DFT results

compound; symmetry; system; theory; mean lattice thermal conductivity at 300 K by the Boltzmann equation in a learned potential [W/(m K)]; lattice thermal conductivity in its best direction at 300 K by the Boltzmann equation in a learned potential [W/(m K)]; lattice thermal conductivity in its worst direction at 300 K by the Boltzmann equation in a learned potential [W/(m K)]; ratio of the best direction's lattice thermal conductivity to the worst's at 300 K by the Boltzmann equation in a learned potential; mean lattice thermal conductivity with one isotope of each element at 300 K by the Boltzmann equation in a learned potential [W/(m K)]; mean width of the phonons, as a share of their frequency, at 300 K by the Boltzmann equation in a learned potential [%]
HgZrV2O8; I-4m2; temperature: 300; Boltzmann equation in PET-OMat (on a structure that the potential relaxed and DFT didn't); 3.20; 3.50; 3.00; 1.19; 3.20; 3.5